Formula; Space group; Theory; Result
GaZnMn₄N₂; P6̄m2, hexagonal; r2SCAN+rVV10; "conventional cell volume 89.59 Å³; number of formula units Z 1"
NiPt4S5; P42/mmc; r²SCAN; "conventional cell volume 361.6 Å³; number of atoms in the cell 20"
GdB₂C₂; P4/mbm, tetragonal; r²SCAN; conventional cell volume (10 atoms) 104.6 Å³
Hg6SeTe5; Cm; Stillinger-Weber (force field); "conventional cell volume 785.1 Å³; number of formula units Z 2"
MgAgPdZn; F-43m; WC; "conventional cell volume (16 atoms) 245.7 Å³; volume per atom 15.36 Å³"
montroydite (mercuric oxide); -; r2SCANh; "conventional cell volume 133.5 Å³; number of formula units Z 4"
In₅AgCu₃; I4̄m2, tetragonal; GGA-PBEsol; conventional cell volume (Z = 2) 356.0 Å³
AgCs₂GeCl₅; C2/m, monoclinic; r²SCAN; conventional cell volume (36 atoms) 1146 Å³
molybdenum (Mo); -; r²SCAN; "conventional cell volume (2 atoms) 31.28 Å³; volume per atom 15.64 Å³"
AlYN₂; P3m1, trigonal; GGA-PBEsol; conventional cell volume (4 atoms) 56.40 Å³
HgBa₂As₂; Ibam, orthorhombic; r2SCAN+rVV10; conventional cell volume (Z = 4) 652.4 Å³
Rh₂GaLi₃O₆; C2/m, monoclinic; r²SCAN; "conventional cell volume 221.0 Å³; number of formula units Z 2"
rock-salt LaS; Fm-3m; r2SCAN+D4; conventional cell volume (Z = 4) 201.7 Å³
hexagonal YAlO3; P63/mmc; vdW-DF2; conventional cell volume (Z = 2) 124.6 Å³
Zr₃HfCN₃; Pm3̄m, cubic; BEEF-vdW; "conventional cell volume 98.25 Å³; number of atoms in the cell 8"
Ga₃PtNi₂; Cmmm, orthorhombic; r²SCAN; "conventional cell volume 181.6 Å³; number of atoms in the cell 12; volume per atom 15.13 Å³"
RuSc₂Ge₂; C2/m, monoclinic; r²SCAN; "conventional cell volume 360.8 Å³; number of atoms in the cell 20"
WRe4Al; F-43m; r2SCAN+SOC; "conventional cell volume 378.3 Å³; number of atoms in the cell 24; volume per atom 15.76 Å³"
mercury selenide (HgSe); R3m, rhombohedral; r²SCAN; "conventional cell volume (hexagonal axes) 534.9 Å³; number of formula units Z 9"
HZO (HfZrO₄); P2₁/m, monoclinic; GGA-PBE; conventional cell volume (12 atoms) 137.3 Å³
Mg2BiPO6; Cmcm; GGA-PBEsol; conventional cell volume (40 atoms) 493.6 Å³
Na₂RbTeF; P4/mmm, tetragonal; SevenNet-0 (machine-learned potential); "conventional cell volume (Z = 1) 132.1 Å³; volume per atom 26.42 Å³"
OsTiSrKO₆; F4̄3m, cubic; r²SCAN; conventional cell volume (40 atoms) 478.0 Å³
InPtPd₂Ba₈; P2/m, monoclinic; r²SCAN; conventional cell volume (12 atoms) 578.6 Å³